Calculated properties

We ran PBE+D3(BJ) on Ga5InPAs5 (Cm) and found that its volume of the unit cell (24 atoms) is 568.6 Å³ and its volume per atom is 23.69 Å³.